Computed values

Q: What does r2SCAN+U give for BaLuCo4O7 (space group Cc)?
A: The enthalpy of formation is -2.04 eV/atom.

Task: estimate the r2SCAN+rVV10 result for SrPa2Se6 (space group P-31m).
Answer: enthalpy of formation -1.67 eV/atom